r2SCAN gives orthorhombic AlIr$_{2}$MgCa$_{2}$ (space group Ibam, no. 72) an ε$_{1}$ at 633 nm of -6.3 and an imaginary part of the dielectric function at 633 nm of 19. HSE06 gives orthorhombic MgFe$_{2}$O$_{9}$P$_{2}$ (space group Pnma, no. 62) a theoretical E$_{g}$ of 3.3 eV. r2SCAN predicts that orthorhombic Cu$_{3}$SeS$_{2}$ (space group Cmcm, no. 63) has a volume-normalized absorption cross section of a small nanosphere in water (400–700 nm) of 13 μm²/μm³ and a volume-normalized absorption cross section of a small nanosphere in water (700–1350 nm) of 22 μm²/μm³. r2SCAN predicts that a (110)-oriented surface of awaruite (Ni$_{3}$Fe) (terminated by 2 Ni over FeNi) has a work function of 4.3 eV. r2SCAN with HSE06 band edges predicts that a substitutional nitrogen impurity at the oxygen site in monoclinic Bi$_{2}$CaO$_{4}$ (space group C2/m, no. 12) (site 4i at 0.18 0 0.32) has a (0/-) defect level above the top of the valence band of 1.30 eV and a (0/-) defect level below the bottom of the conduction band of 1.62 eV. DSH gives Ga2S2Te (space group I41md) a theoretical E$_{g}$ of 3.5 eV. r2SCAN gives monoclinic AlScY$_{2}$O$_{6}$ (space group P2$_{1}$/c, no. 14) (at 300 K) a frequency at 50% cumulative lattice thermal conductivity for 100 nm grains of 94 1/cm and a frequency at 90% cumulative lattice thermal conductivity for 100 nm grains of 318 1/cm. r2SCAN+rVV10 gives GaS monolayer on an Ag(110) electrode an energy per unit area to separate the interface into unrelaxed slabs of 0.509 J m-2, an interlayer distance of 2.563 angstrom and a contact work function of 4.147 eV. r2SCAN gives LiSr3TaO6 (space group R-3c) an average volume of lithium atoms by Bader partitioning of 3.5 Å^3, an average volume of strontium atoms by Bader partitioning of 16.6 Å^3, an average volume of tantalum atoms by Bader partitioning of 8.8 Å^3 and an average volume of oxygen atoms by Bader partitioning of 15.5 Å^3. r2SCAN+rVV10 predicts that vacancy-ordered double perovskite Rb2TeCl6 (space group Fm-3m) has a conduction-band density-of-states effective mass of 1.5 m_0, an effective density of states at the conduction band edge at 300 K of 4.4e+19 per cm³, a spacing of the two lowest CBs of 0.91 eV, an effective mass of a hole (m*$_{h}$) of 2.0 m_0, a valence-band density-of-states effective mass of 8.5 m_0 and an effective DOS N$_{v}$ (T = 300 K) of 6.3e+20 per cm³. r2SCAN gives hexagonal Zn$_{5}$La (space group P6/mmm, no. 191) a superconducting T$_{c}$ for a Coulomb pseudopotential of 0.10 of 1.9 K and a superconducting T$_{c}$ for a Coulomb pseudopotential of 0.16 of 0.68 K. r2SCAN+rVV10 gives the Ti(0001) (P6$_{3}$/mmc)/CuSe$_{2}$(010) (Pnnm) interface a work of separation (WoS) of 4.17 J m-2, a d$_{min}$ (film–substrate) of 2.44 angstrom and a ΔΦ (Ti relative to CuSe$_{2}$) of -0.54 eV. r2SCAN predicts that tetragonal SnPtRh$_{2}$ (space group P4/mmm, no. 123) has an electron occupation of the 4d subshell per rhodium atom of 8.3, a centroid of the occupied Rh 4d PDOS (E$_{F}$ = 0) of -2.42 eV, an electron occupation of the 5d subshell per platinum atom of 8.9, a centroid of the occupied Pt 5d PDOS (E$_{F}$ = 0) of -3.52 eV, an electron occupation of the 5s subshell per tin atom of 1.4 and a centroid of the occupied Sn 5s PDOS (E$_{F}$ = 0) of -8.06 eV. r2SCAN+D3(BJ) predicts that an ultrathin sheet of monoclinic PtSe$_{2}$Br$_{2}$ (space group C2/m, no. 12) (1 layer) has an E$_{vac}$ − E$_{VBM}$ of 6.2 eV. r2SCAN predicts that trigonal Al$_{2}$GaSc$_{3}$N$_{6}$ (space group P-3m1, no. 164) (remark: without LO-TO splitting) has a top zone-centre optical mode of 758 1/cm. HSE06 predicts that a boron–chromium defect pair (B$_\text{Si}$–Cr$_\text{i}$) in diamond cubic elemental silicon (space group Fd-3m, no. 227) (remark: shallow levels aren't counted) has a highest thermodynamically stable charge state of 1 e and a lowest charge at which the defect is stable of 0 e. HSE06 predicts that a substitutional selenium impurity at the indium site in amorphous In$_{0.1429}$Ga$_{0.1429}$Zn$_{0.1429}$O$_{0.5714}$ (remark: this method failed its lab check; a learned potential made the glass) has a site-to-site standard deviation of the ε(+2/+1) transition level relative to the valence band maximum of 0.28 eV. r2SCAN predicts that tetragonal Al$_{6}$CrTi (space group P4/mmm, no. 123) has a ħω_p (intraband, unscreened) of 4.30 eV, a minimum unscreened ħω_p over polarizations of 4.12 eV, a lowest bulk plasmon energy of 16.77 eV, a solar absorptance at zero transmittance of 41 %, a T$_{vis}$ of a 10 nm film of 16 % and a hyperbolic bandwidth of 0.00 eV. HSE06+BSE gives LaFBr2 (space group P63/mmc) (remark: doubtful) an E$_{b}$ (lowest direct exciton) of 1.167 eV, a first bright exciton energy E$_{X}$ of 3.959 eV and a refractive index at 589 nm including excitonic effects of 1.965. r2SCAN+rVV10 predicts that orthorhombic CrCuFr$_{2}$S$_{4}$ (space group Fddd, no. 70) has a N(E$_{F}$) of 0.49 per eV per atom. r2SCAN with HSE06 band edges predicts that N on O's site in Mg2CdO3 (space group P-3m1) (site 2d at 1/3 2/3 0.81, in the growth that favours it most) has a defect formation enthalpy with the Fermi energy at midgap of 3.70 eV. HSE06 predicts that monoclinic TcMgCa$_{2}$O$_{6}$ (space group P2$_{1}$/c, no. 14) has a theoretical E$_{g}$ of 1.3 eV. r2SCAN gives ZnCrSnS4 (space group Imma) an absolute value of the nuclear quadrupole coupling constant of chromium of 2.32 MHz, a position of the highest-frequency peak in the chromium NQR spectrum of 1.34 MHz, a V$_{zz}$ at the Sn nucleus of -1.74 ×10²¹ V/m² and a (V$_{xx}$ − V$_{yy}$)/V$_{zz}$ at the Sn site of 0.34. HSE06 predicts that a substitutional silver impurity at the hafnium site in amorphous Hf$_{0.1667}$Si$_{0.1667}$O$_{0.6667}$ (mean over sites) (remark: this method failed its lab check; a learned potential made the glass) has an effective electron–electron correlation energy U (charge state -2) of 0.20 eV. r2SCAN+rVV10 shifted to the HSE06 gap gives triclinic C$_{10}$H$_{10}$Cl$_{2}$N$_{2}$OS (space group P-1, no. 2) a 589 nm refractive index along an indicatrix axis inclined at 42° to b of 1.60, a refractive index at 589 nm at 46° to the c axis of 1.96 and a RI at 589 nm (vibration direction 40° from a) of 2.10. r2SCAN with HSE06 band edges gives a strontium-on-zinc antisite defect in orthorhombic ZnSr$_{2}$S$_{3}$ (space group Pnma, no. 62) (in the growth that favours it most) a formation energy at the VBM for charge state +2 of 2.51 eV, a formation energy at the VBM for charge state +1 of 1.83 eV and a formation energy at the VBM for charge state 0 of 2.16 eV. r2SCAN gives tetragonal Sn$_{2}$ZnBeAs$_{4}$ (space group I-42m, no. 121) (at 600 K) a 50% quantile of the κ$_{L}$-weighted phonon frequency distribution of 46 1/cm and a 90% quantile of the κ$_{L}$-weighted phonon frequency distribution of 93 1/cm. r2SCAN gives hexagonal Ru$_{3}$V (space group P6$_{3}$/mmc, no. 194) a net magnetic moment μ of 0.1 μ_B/atom. r2SCAN predicts that A-site-ordered spinel Cr$_{4}$GaCuS$_{8}$ (remark: without LO-TO splitting) has a top zone-centre optical mode of 388 1/cm. r2SCAN+rVV10 predicts that Cd5TeS4 (space group R3m) has an E_above_hull of 33 meV per atom, an E$_{coh}$ of 2.84 eV/atom, a theoretical density of 5.08 g/cm3 and a formation energy with SOC of -0.696 eV/atom. r2SCAN gives orthorhombic CrTm$_{2}$S$_{4}$ (space group Pca2$_{1}$, no. 29) an electron occupation of the 5d subshell per thulium atom of 1.8, an electron occupation of the 3d subshell per chromium atom of 4.7, a barycentre of the filled part of the Cr 3d band referenced to the valence band edge E$_{v}$ of -2.13 eV, an electron occupation of the 3p subshell per sulfur atom of 4.8 and a barycentre of the filled part of the S 3p band referenced to the valence band edge E$_{v}$ of -3.93 eV. r2SCAN predicts that hexagonal GaCo$_{3}$Nb$_{2}$ (space group P6$_{3}$/mmc, no. 194) has a magnetic polarization J of 0.91 T and a DOS spin polarization at E$_{F}$ of -10 %.